Compound  System  Functional  Remark  Site-to-site standard deviation of the vertical transition level (+3 → +2) relative to the valence band maximum [eV]  Site-to-site standard deviation of the vertical transition level (+1 → +2) relative to the valence band maximum [eV]  Site-to-site standard deviation of the vertical transition level (0 → +1) relative to the valence band maximum [eV]
a-InGaZnO (atomic ratio In:Ga:Zn:O = 14.3:14.3:14.3:57.1)  interstitial Pt atom (Ptᵢ)  HSE06 hybrid DFT  this method missed its lab check; a learned potential made the glass  0.27  0.38  0.28